Computed values

r²SCAN gives Fe5GeB2 in I4/mcm a crystallographic density D$_{x}$ of 7.55 g/cm³, a decomposition energy (negative if stable) of 37 meV per atom, a cohesive energy E$_{c}$ of 5.11 eV per atom and an electronic density of states at the Fermi level N(E$_{F}$) of 0.47 per eV per atom.

optB88-vdW gives SrGe2S3 in P-3m1 an E$_{f}$ of -1.02 eV per atom.

HSE06 predicts that Ca2MgSbO6 in P21/c has a computed minimum direct band gap of 0.29 eV.

HSE06 predicts that Y4GaSbS9 in Aea2 has a computed E$_{g}$ of 3.16 eV. Measurements on Y4GaSbS9 (orthorhombic) find a band gap of 2.06 eV.

r²SCAN gives ScNi$_{3}$Si$_{2}$ in C2/m a Drude plasma energy ħΩ_p of 2.81 eV, a square root of the mean-square Fermi velocity of 2.85 ×10⁵ m/s, a product of resistivity and mean free path of 19.3 ×10⁻¹⁶ Ω m², a lowest free-carrier plasma energy of 2.36 eV, a largest intraband plasma frequency of 3.17 eV and a ρ × λ (best axis) of 14.9 ×10⁻¹⁶ Ω m².

r2SCAN+rVV10 gives InAlTe$_{3}$ in Cc a computed E$_{g}$ of 1.21 eV.

HSE06 predicts that margarite-2M1 (CaAl$_{4}$Si$_{2}$O$_{10}$(OH)$_{2}$) has a computed E$_{g}$ of 6.60 eV.

r²SCAN gives YNiSn in Pnma a ρλ along the worst axis of 25.4 ×10⁻¹⁶ Ω m².

r²SCAN gives YCd3 in Cmcm an average Y Bader charge of 1.55 e and an average Cd Bader charge of -0.52 e.

r2SCAN+rVV10 gives Nb (110) on top of BaO (110) (remark: this method failed a lab check: a work of adhesion's change between two substrates) a work of separation of 1.76 J/m2, a work of adhesion (limited to the metal's work of cohesion) of 1.76 J/m2 and a wetting angle of 107 degrees.

r²SCAN predicts that Rh$_{3}$AgCu$_{2}$Al$_{2}$ in Pmmm has a cell volume per atom of 13.4 Å3/atom.

r2SCAN with HSE06 band edges predicts that a Zr-for-Ga substitution ($\mathrm{Zr_{Ga}}$) in β-gallium sesquioxide (4i, frac. coords. 0.34 0 0.19, growth conditions minimizing the defect's E$_{form}$) (remark: further charges may be stable) has a formation energy E$_{f}$ of the defect with charge +1 for a Fermi level at the top of the valence band of -2.54 eV and a formation energy E$_{f}$ of the defect with charge 0 for a Fermi level at the top of the valence band of 1.61 eV.

r2SCAN+rVV10 gives NiAuBi$_{3}$ in P2$_{1}$/m a single-crystal elastic constant C11 of 111 GPa, a single-crystal elastic constant C12 of 52.7 GPa, a single-crystal elastic constant C13 of 47.5 GPa, a single-crystal elastic constant C22 of 76.3 GPa, a single-crystal elastic constant C23 of 42.9 GPa and a single-crystal elastic constant C33 of 74.6 GPa.

r2SCAN with HSE06 band edges gives Al3Mo on amorphous ZrO2 (remark: a learned potential made the glass; doubtful) a Schottky barrier Φ$_{p}$ of 4.17 eV.

r2SCAN+U gives TaVO$_{4}$ in C2/m (at a temperature of 300 K) a wavenumber below which vibrational modes carry 50% of the heat current of 67 cm-1 and a wavenumber below which vibrational modes carry 90% of the heat current of 218 cm-1.

HSE06 predicts that KInTe in Cmcm has a computed smallest valence-to-conduction band gap at the same k-point of 0.382 eV.

r²SCAN predicts that Sr2MgAg7 in P-4m2 has a closest Ag–Ag contact distance of 2.73 Å, a distance between the nearest magnesium and silver atoms of 2.81 Å and a distance between the nearest strontium and silver atoms of 3.30 Å.

HSE06 gives Y$_{2}$SiI$_{2}$ in P$\bar{3}$m1 a computed minimum direct band gap of 0.95 eV.

r2SCAN+rVV10 predicts that P-3m1 Ag2F(10-10) on I-42m Zr3GeO8(101) has a shortest film–substrate distance of 2.05 Å and an interface dipole potential of 0.46 eV.

evGW0@r2SCAN predicts that calcium metavanadate in C2/m has a computed E$_{g}$ of 5.76 eV.

r²SCAN gives BiMgF$_{5}$ in P2$_{1}$/c a Mg quadrupolar coupling constant C$_{Q}$ (absolute value) of 5.36 MHz and a frequency of the uppermost Mg NQR line of 1.53 MHz.

r2SCAN+rVV10 gives Cs$_{3}$Al$_{2}$Bi$_{3}$ in P2$_{1}$/m an energy above the convex hull of 0.0 meV per atom, a cohesive energy E$_{c}$ of 2.63 eV per atom, a crystallographic density D$_{x}$ of 5.71 g/cm³ and a DFT+SOC formation energy of -0.422 eV per atom.

r²SCAN predicts that InGaN2 in I-42d has a vibrational free energy at 50 K of 70 meV per atom, a vibrational free energy at 100 K of 68 meV per atom, a vibrational free energy at 200 K of 59 meV per atom, a vibrational free energy at 298 K of 42 meV per atom, a vibrational free energy at 600 K of -43 meV per atom and a vibrational free energy at 1000 K of -210 meV per atom.

HSE06 gives RbScO$_{2}$ in P6$_{3}$/mmc (at a pressure of 1.5 GPa) a volume change of -1.389 %.